Calculated properties

Formula & Space group & Case & Method & Result \\
\hline
Ti$_4$Ni$_2$Si$_3$Ge & Amm2 & cell parameters taken from Ti$_4$Pd$_2$Si$_3$Ge & r2SCAN & mean NN distance 2.460 angstrom; avg. NN distance at the Ni site (4 neighbors) 2.446 angstrom \\
V2MoCr & P4/mmm & (110) surface, 8.4 Å film & r2SCAN & mean NN distance 2.470 angstrom; geometric slab thickness excluding atomic radii 6.446 angstrom; minimum interatomic distance 2.410 angstrom \\
RuAl$_8$ (110) surface & I4/mmm & d$_{slab}$ = 11.9 Å & r2SCAN & mean NN distance 2.693 angstrom; geometric slab thickness excluding atomic radii 10.10 angstrom; minimum interatomic distance 2.671 angstrom \\
RbLiWO$_4$ (100) surface & I-4 & d$_{slab}$ = 11.5 Å & HSE06 & mean NN distance 1.928 angstrom; geometric slab thickness excluding atomic radii 10.16 angstrom; minimum interatomic distance 1.744 angstrom \\
CdPbAs$_2$ & I-42d & cell parameters taken from CdSnAs$_2$ & r2SCAN & mean NN distance 2.625 angstrom; avg. NN distance at the Pb site (4 neighbors) 2.676 angstrom \\
Hf$_3$TiS$_5$Se$_3$ & Cm & atomically thin sheet, 2 monolayers & rVV10 & mean NN distance 2.538 angstrom; out-of-plane distance between the outermost atoms 9.092 angstrom; average interlayer distance d 5.985 angstrom \\
Hf$_2$ZnC (001) surface & Cmcm & d$_{slab}$ = 4.5 Å & r2SCAN & mean NN distance 2.356 angstrom; geometric slab thickness excluding atomic radii 2.392 angstrom; minimum interatomic distance 2.239 angstrom \\
TiCu$_3$Al$_4$ & P4/mmm & cell parameters taken from TiCu$_3$Zn$_4$ & r2SCAN & mean NN distance 2.576 angstrom; avg. NN distance at the Al site (12 neighbors) 2.665 angstrom \\
Ti3Mo5 & C2/m & (010) surface, 11.2 Å film & r2SCAN & mean NN distance 2.658 angstrom; geometric slab thickness excluding atomic radii 9.133 angstrom; minimum interatomic distance 2.623 angstrom \\
Mg2ScPd & F-43m & (110) surface, 7.1 Å film & r2SCAN & mean NN distance 2.755 angstrom; geometric slab thickness excluding atomic radii 5.985 angstrom; minimum interatomic distance 2.669 angstrom \\
HfTi3Mo2Pt2 & I4mm & +2.4% biaxial strain in the (110) plane, other dimensions held & r2SCAN & mean NN distance 2.775 angstrom; shortest Ti–X distance (X in the first shell) 2.734 angstrom; longest Ti bond length in the first coordination shell 3.357 angstrom \\
In$_2$Ga$_2$S$_3$Se & Cm & atomically thin sheet, 2 monolayers & HSE06+D3 & mean NN distance 2.387 angstrom; out-of-plane distance between the outermost atoms 13.27 angstrom; average interlayer distance d 8.258 angstrom \\
Zr$_2$Ru$_6$C & Fm-3m & cell parameters taken from Ti$_2$Ru$_6$C & r2SCAN & mean NN distance 2.182 angstrom; avg. NN distance at the Zr site (12 neighbors) 2.765 angstrom \\
SrNiCuSi (11-20) surface & R3m & d$_{slab}$ = 10.1 Å & r2SCAN & mean NN distance 2.483 angstrom; geometric slab thickness excluding atomic radii 8.941 angstrom; minimum interatomic distance 2.252 angstrom \\
C$_5$H$_5$BO$_4$ & P2$_1$/c & +2.4% (001) biaxial strain, out-of-plane dimension fixed & r2SCAN+D3(BJ) & mean NN distance 1.142 angstrom; shortest B–X distance (X in the first shell) 1.355 angstrom; longest B bond length in the first coordination shell 1.363 angstrom \\
WN$_2$ (11-20) surface & P6$_4$22 & d$_{slab}$ = 9.7 Å & r2SCAN & mean NN distance 1.791 angstrom; geometric slab thickness excluding atomic radii 8.684 angstrom; minimum interatomic distance 1.722 angstrom \\
FrCrSe$_2$ & - & slab cut parallel to the (11-20) plane, approximately 8 Å thick, indexed in the ordered unit cell, with Na on the outermost Fr sites & PBEsol & mean NN distance 2.657 angstrom; out-of-plane distance between the outermost atoms 5.757 angstrom; shortest interatomic distance between a substituted site and the remainder of the film 3.328 angstrom \\
Pt$_6$SiGe$_3$ & C2/m & uniaxial [100] strain of +1.6%, laterally clamped & r2SCAN & mean NN distance 2.564 angstrom; shortest Ge–X distance (X in the first shell) 2.567 angstrom; longest Ge bond length in the first coordination shell 2.630 angstrom \\
SbNTe & P2$_1$/c & +3% (001) biaxial strain, out-of-plane dimension fixed & rVV10 & mean NN distance 2.242 angstrom; shortest Te–X distance (X in the first shell) 2.809 angstrom; longest Te bond length in the first coordination shell 2.948 angstrom \\
Mg$_3$Cd$_4$S$_5$Se$_2$ & R3m & cell parameters taken from Mg$_3$Zn$_4$S$_5$Se$_2$ & r2SCAN & mean NN distance 2.391 angstrom; avg. NN distance at the Cd site (4 neighbors) 2.437 angstrom \\
Sn$_4$HgSeTe$_4$ & I4mm & shear strain of +4.5% between the [110] and [001] directions & r2SCAN & mean NN distance 2.992 angstrom; shortest Te–X distance (X in the first shell) 3.074 angstrom; longest Te bond length in the first coordination shell 3.480 angstrom \\
Y$_2$Ga$_2$Se (11-20) surface & R-3m & d$_{slab}$ = 6.1 Å & r2SCAN & mean NN distance 2.736 angstrom; geometric slab thickness excluding atomic radii 4.560 angstrom; minimum interatomic distance 2.473 angstrom \\
V$_4$WCr$_3$N$_4$ & Amm2 & cell parameters taken from Nb$_4$WCr$_3$N$_4$ & r2SCAN & mean NN distance 2.037 angstrom; avg. NN distance at the V site (5 neighbors) 2.173 angstrom \\
RePtSe$_2$Te$_2$ & - & atomically thin sheet & PBEsol & mean NN distance 2.533 angstrom; out-of-plane distance between the outermost atoms 3.598 angstrom; lattice constant a 3.670 angstrom; b lattice parameter 5.989 angstrom; avg. NN distance at the Re site (8 neighbors) 2.697 angstrom \\
Sc2AgAl & Cmcm & on the lattice of Sc2AgZn & r2SCAN & mean NN distance 2.830 angstrom; avg. NN distance at the Al site (14 neighbors) 3.110 angstrom \\
MnRh$_2$Al$_3$ & P4/mmm & +3% (110) biaxial strain, out-of-plane dimension fixed & r2SCAN & mean NN distance 2.602 angstrom; shortest Mn–X distance (X in the first shell) 2.696 angstrom; longest Mn bond length in the first coordination shell 2.743 angstrom \\
CrSnS$_2$ & R-3m & ++− spin pattern & PBEsol & mean NN distance 2.446 angstrom \\
Pb4SnSTe4 & I4/mmm & -2.4% uniaxial strain along [001], other dimensions held & HSE06 & mean NN distance 3.044 angstrom; shortest Sn–X distance (X in the first shell) 3.057 angstrom; longest Sn bond length in the first coordination shell 3.207 angstrom \\
Ag$_2$PbGeO$_4$ & P-6m2 & cell parameters taken from Ag$_2$PbSnO$_4$ & r2SCAN & mean NN distance 2.109 angstrom; avg. NN distance at the Ge site (2 neighbors) 1.743 angstrom \\